Simulation summary

r²SCAN run on La-Rh-In compound LaRh3In2 (P6/mmm, no. 191) finished: NN Rh–In separation = 2.73 angstrom, NN La–Rh separation = 2.87 angstrom
r²SCAN run on Zr-Au-Zn compound ZrAu2Zn8 (Immm, no. 71) finished: shortest Zn–Zn distance = 2.58 angstrom, NN Au–Zn separation = 2.67 angstrom, NN Zr–Zn separation = 2.77 angstrom
r²SCAN run on Ta-Pt-Ga compound TaPt6Ga (P4/mmm, no. 123) finished: shortest Pt–Pt distance = 2.76 angstrom, NN Ta–Pt separation = 2.76 angstrom, NN Pt–Ga separation = 2.79 angstrom
r²SCAN run on YAgP2 (yttrium silver phosphide) (P4/nmm, no. 129) finished: NN Ag–P separation = 2.69 angstrom, shortest P–P distance = 2.70 angstrom, NN Y–P separation = 2.88 angstrom
r²SCAN run on Nb-Mn compound NbMn3 (R-3m, no. 166) finished: shortest Mn–Mn distance = 2.43 angstrom, NN Nb–Mn separation = 2.84 angstrom
r²SCAN run on Sr2Al7Si (strontium aluminum silicide) (P-4m2, no. 115) finished: shortest Al–Al distance = 2.62 angstrom, NN Al–Si separation = 2.62 angstrom, NN Sr–Al separation = 3.44 angstrom
r2SCAN+U run on Sr2CrReO6 (Fm-3m) finished: NN Re–O separation = 1.95 angstrom, NN Cr–O separation = 1.96 angstrom, NN Sr–O separation = 2.76 angstrom
r²SCAN run on CsOsTeO6 (Imma, no. 74) finished: NN Os–O separation = 1.89 angstrom, NN Te–O separation = 1.92 angstrom, NN Cs–O separation = 3.11 angstrom
r²SCAN run on Yb-Pt-In compound YbPtIn4 (Cmcm, no. 63) finished: NN Pt–In separation = 2.72 angstrom, shortest In–In distance = 3.02 angstrom, NN Yb–In separation = 3.19 angstrom
r²SCAN run on La5Mg4Al4 (I4/m) finished: NN Mg–Al separation = 2.86 angstrom, NN La–Al separation = 3.29 angstrom
r²SCAN run on Ba2MnPd3As4 (barium manganese palladium arsenide) (P-4m2, no. 115) finished: NN Pd–As separation = 2.55 angstrom, NN Mn–As separation = 2.64 angstrom, NN Ba–As separation = 3.41 angstrom